* AgLiAs2Te4 [C2/m, No. 12]: r²SCAN+rVV10 formation energy with respect to competing phases 35 meV per atom